DFT results

We ran r²SCAN on In4PAsSb2 [Aem2] and found that its unit-cell volume is 988.7 Å³ and its number of formula units Z is 4.
When the mercury tungsten oxide Hg2WO4 [C2/c, monoclinic] is calculated with r2SCAN+rVV10, the unit-cell volume (56 atoms) is 896.6 Å³.
When PbSiC [Imm2, orthorhombic] is calculated with GGA-PBEsol, the unit-cell volume is 223.0 Å³ and the number of atoms in the cell is 12.
We ran r²SCAN on MgAg2Cd [Fm-3m] and found that its unit-cell volume is 293.1 Å³ and its number of atoms in the cell is 16.